DFT results

G0W0+BSE run on monoclinic Al2O3 [C2/m], constrained to the Ga2O3 lattice finished: BSE refractive index at 589 nm = 1.728 [observed: unstrained Al2O3 (phase not stated): refractive index = 1.76 (at 760 nm)]